Task: estimate the r2SCAN+rVV10 shifted to the HSE06 gap result for CsGdMgS3 (space group Cmcm).
Answer: long-wavelength limit of the optical refractive index n∞ 2.08, ε_inf 4.32, n(589 nm) 2.16, optical birefringence (λ → ∞) 0.087, Δn at 589 nm 0.107 and Abbe number 18

Q: What does r2SCAN+rVV10 shifted to the HSE06 gap give for Tl2HfI6 (space group R-3)?
A: The long-wavelength limit of the optical refractive index n∞ is 2.34, the ε_inf is 5.49, the n(589 nm) is 2.54, the optical birefringence (λ → ∞) is 0.089, the Δn at 589 nm is 0.126 and the Abbe number is 7.8.

Task: estimate the r2SCAN shifted to the HSE06 gap result for LaPaN2Te (space group I4mm).
Answer: long-wavelength limit of the optical refractive index n∞ 3.01, ε_inf 9.06, n(589 nm) 3.54, optical birefringence (λ → ∞) 0.210, Δn at 589 nm 0.447 and optical absorption edge at 1 μm⁻¹ (direct transitions only) 2.11 eV

Q: What does r2SCAN+U shifted to the HSE06 gap give for Fr3CoF6 (space group P-1)?
A: The long-wavelength limit of the optical refractive index n∞ is 1.58, the ε_inf is 2.50, the n(589 nm) is 1.60, the optical birefringence (λ → ∞) is 0.017, the Δn at 589 nm is 0.019 and the Abbe number is 50.

Task: estimate the r2SCAN shifted to the HSE06 gap with spin–orbit coupling result for Sr5Bi3H (space group I4/mcm).
Answer: long-wavelength limit of the optical refractive index n∞ 3.26, ε_inf 10.6, n(589 nm) 3.69, optical birefringence (λ → ∞) 0.068, Δn at 589 nm 0.066 and optical absorption edge at 1 μm⁻¹ (direct transitions only) 1.06 eV

Task: estimate the r2SCAN+rVV10 shifted to the HSE06 gap result for PbH3SBr3 (space group Cm).
Answer: long-wavelength limit of the optical refractive index n∞ 2.09, ε_inf 4.37, n(589 nm) 2.19, optical birefringence (λ → ∞) 0.068, Δn at 589 nm 0.092 and Abbe number 16

Q: What does r2SCAN shifted to the HSE06 gap give for SmVO4 (space group I41/a)?
A: The long-wavelength limit of the optical refractive index n∞ is 2.14, the ε_inf is 4.59, the n(589 nm) is 2.21, the optical birefringence (λ → ∞) is 0.095, the Δn at 589 nm is 0.106 and the Abbe number is 26.

Task: estimate the r2SCAN shifted to the HSE06 gap result for Na2FeSe2 (space group Ibam).
Answer: long-wavelength limit of the optical refractive index n∞ 2.31, ε_inf 5.34, n(589 nm) 2.85, optical birefringence (λ → ∞) 0.398, Δn at 589 nm 1.339 and optical absorption edge at 1 μm⁻¹ (direct transitions only) 2.20 eV